Computed values

[HSE06 hybrid DFT] scheelite strontium tungstate: magnetic moment = 0.00 μB/formula unit
[r2SCAN meta-GGA] cesium heptafluorotungstate(VI) [Pa-3, cubic]: magnetic moment = 0.00 μB/formula unit
[r2SCAN meta-GGA] Ca2SiS4 [Fd-3m]: magnetic moment = 0.00 μB/formula unit
[DFT-LDA] rock-salt HfN [Fm-3m]: magnetic moment = 0.00 μB/formula unit
[r2SCAN meta-GGA] Pr2Sn3Bi [Cmmm, orthorhombic] (remark: 4f moments left out): magnetic moment = 0.00 μB/formula unit
[r2SCAN+U] LaSc7Cr8Te8O48 [P-1, triclinic]: magnetic moment = 0.00 μB/formula unit
[r2SCAN meta-GGA] MgInGa2 [P4/mmm, tetragonal]: magnetic moment = 0.00 μB/formula unit
[rVV10] MnPtO4 [P-1, triclinic]: magnetic moment = 0.00 μB/formula unit